DFT results

[GGA-PBEsol] orthorhombic LaCo3Pd2 (Cmmm, #65), -3% strain along the [010] axis, no transverse cell relaxation: wavenumber of the lowest-lying optical phonon at the Brillouin zone centre (negative if imaginary) = 69.13 cm-1
[HSE] orthorhombic TaSi2 (Fddd, #70), +6.75% shear, axes [100] and [001]: wavenumber of the lowest-lying optical phonon at the Brillouin zone centre (negative if imaginary) = 146.1 cm-1
[GGA-PBEsol] orthorhombic HfNb2TaC4 (Pmm2, #25): wavenumber of the lowest-lying optical phonon at the Brillouin zone centre (negative if imaginary) = 107.9 cm-1, total EPC strength λ = 0.741, average distance an electron travels between collisions at 300 K = 4.282 nm
[r²SCAN] C54 RuAl2, -1.5% strain applied along the [010] axis: wavenumber of the lowest-lying optical phonon at the Brillouin zone centre (negative if imaginary) = 130.1 cm-1